Simulation summary

Compound; Symmetry; Functional; Result; experiment
La2MgRh3Sn4; P-4m2; r2SCAN meta-GGA; "energy above the ground-state hull 63 meV/atom; atomization energy per atom 4.63 eV atom⁻¹; electronic density of states at the Fermi level N(EF) 0.63 per eV per atom; Sommerfeld constant without mass enhancement 14.8 mJ/(mol K²); density 7.92 g/cc; spin-orbit-corrected formation energy per atom -0.737 eV atom⁻¹"; -
MgCr2Pt9 intermetallic; P4/mmm; r2SCAN meta-GGA; "energy above the ground-state hull 0.0 meV/atom; atomization energy per atom 5.42 eV atom⁻¹; electronic density of states at the Fermi level N(EF) 0.96 per eV per atom; Sommerfeld constant without mass enhancement 27.1 mJ/(mol K²); density 17.47 g/cc; spin-orbit-corrected formation energy per atom -0.419 eV atom⁻¹"; -
zirconium cobalt antimonide (Zr12Co6Sb); Im-3; r2SCAN meta-GGA; "energy above the ground-state hull 135 meV/atom; atomization energy per atom 5.41 eV atom⁻¹; electronic density of states at the Fermi level N(EF) 0.96 per eV per atom; Sommerfeld constant without mass enhancement 43.1 mJ/(mol K²); density 7.12 g/cc; spin-orbit-corrected formation energy per atom -0.195 eV atom⁻¹"; -
Am2O2Cl; P-3m1; r2SCAN meta-GGA; "energy above the ground-state hull 0.0 meV/atom; atomization energy per atom 5.34 eV atom⁻¹; electronic density of states at the Fermi level N(EF) 1.15 per eV per atom; Sommerfeld constant without mass enhancement 13.55 mJ/(mol K²); density 9.44 g/cc; spin-orbit-corrected formation energy per atom -3.059 eV atom⁻¹"; -
Sc5TiGa6 intermetallic; C2/m; r2SCAN meta-GGA; "energy above the ground-state hull 52 meV/atom; atomization energy per atom 4.09 eV atom⁻¹; electronic density of states at the Fermi level N(EF) 0.47 per eV per atom; Sommerfeld constant without mass enhancement 13.2 mJ/(mol K²); density 5.28 g/cc"; -
bismuth aluminum osmium oxide (BiAlOsO6); P312; r2SCAN meta-GGA; "energy above the ground-state hull 32 meV/atom; atomization energy per atom 5.20 eV atom⁻¹; electronic density of states at the Fermi level N(EF) 0.20 per eV per atom; Sommerfeld constant without mass enhancement 4.14 mJ/(mol K²); density 7.95 g/cc; spin-orbit-corrected formation energy per atom -1.701 eV atom⁻¹"; -
TaPd6Cu intermetallic; P4/mmm; r2SCAN meta-GGA; "energy above the ground-state hull 5 meV/atom; atomization energy per atom 4.89 eV atom⁻¹; electronic density of states at the Fermi level N(EF) 0.67 per eV per atom; Sommerfeld constant without mass enhancement 12.64 mJ/(mol K²); density 12.45 g/cc; spin-orbit-corrected formation energy per atom -0.331 eV atom⁻¹"; -
ZnIn2Ga3 intermetallic; Cm; r2SCAN meta-GGA; "energy above the ground-state hull 63 meV/atom; atomization energy per atom 2.41 eV atom⁻¹; electronic density of states at the Fermi level N(EF) 0.31 per eV per atom; Sommerfeld constant without mass enhancement 4.38 mJ/(mol K²); density 6.84 g/cc"; -
Pd5AuSn4 intermetallic; Immm; r2SCAN meta-GGA; "energy above the ground-state hull 90 meV/atom; atomization energy per atom 4.07 eV atom⁻¹; electronic density of states at the Fermi level N(EF) 0.37 per eV per atom; Sommerfeld constant without mass enhancement 8.6 mJ/(mol K²); density 10.4 g/cc; spin-orbit-corrected formation energy per atom -0.364 eV atom⁻¹"; -
ZnGa5Al2 intermetallic; P-1; r2SCAN meta-GGA; "energy above the ground-state hull 117 meV/atom; atomization energy per atom 2.74 eV atom⁻¹; electronic density of states at the Fermi level N(EF) 0.33 per eV per atom; Sommerfeld constant without mass enhancement 6.24 mJ/(mol K²); density 5.80 g/cc"; -
CaPdAl intermetallic; Imma; r2SCAN meta-GGA; "energy above the ground-state hull 36 meV/atom; atomization energy per atom 3.98 eV atom⁻¹; electronic density of states at the Fermi level N(EF) 0.40 per eV per atom; Sommerfeld constant without mass enhancement 2.82 mJ/(mol K²); density 4.97 g/cc"; -
YbIrIn5 intermetallic; P4/mmm; r2SCAN meta-GGA; "energy above the ground-state hull 0.0 meV/atom; atomization energy per atom 3.48 eV atom⁻¹; electronic density of states at the Fermi level N(EF) 0.37 per eV per atom; Sommerfeld constant without mass enhancement 6.16 mJ/(mol K²); density 9.75 g/cc; spin-orbit-corrected formation energy per atom -0.460 eV atom⁻¹"; -
Pd2Au3; P4/mmm; r2SCAN meta-GGA; "energy above the ground-state hull 33 meV/atom; atomization energy per atom 3.77 eV atom⁻¹; electronic density of states at the Fermi level N(EF) 0.37 per eV per atom; Sommerfeld constant without mass enhancement 4.40 mJ/(mol K²); density 16.12 g/cc; spin-orbit-corrected formation energy per atom -0.080 eV atom⁻¹"; -
ZrNi6Sn intermetallic; P4/mmm; r2SCAN meta-GGA; "energy above the ground-state hull 18 meV/atom; atomization energy per atom 4.88 eV atom⁻¹; electronic density of states at the Fermi level N(EF) 0.24 per eV per atom; Sommerfeld constant without mass enhancement 4.56 mJ/(mol K²); density 9.21 g/cc; spin-orbit-corrected formation energy per atom -0.276 eV atom⁻¹"; -
Ta3Si; I-4; r2SCAN meta-GGA; "energy above the ground-state hull 27 meV/atom; atomization energy per atom 7.59 eV atom⁻¹; electronic density of states at the Fermi level N(EF) 0.53 per eV per atom; Sommerfeld constant without mass enhancement 4.96 mJ/(mol K²); density 14.09 g/cc; spin-orbit-corrected formation energy per atom -0.471 eV atom⁻¹"; "Ta3Si (P42/n): formation enthalpy = -154 kJ/mol (298 K); Ta3Si (PTi3 type, P42/n): density = 14.11 g/cm³"
Zr6C2NSe3; C2/m; r2SCAN meta-GGA; "energy above the ground-state hull 92 meV/atom; atomization energy per atom 6.56 eV atom⁻¹; electronic density of states at the Fermi level N(EF) 0.56 per eV per atom; Sommerfeld constant without mass enhancement 16.0 mJ/(mol K²); density 6.89 g/cc"; -